Computed values

formula, space group, method, length of lattice vector a [Å], unit cell dimension c [Å], theoretical density [g cm⁻³], mean nearest-neighbour distance [Å]
Hf2ZrC2N, "I4mm, #107", PBEsol, 3.245, 13.78, 11.12, 2.273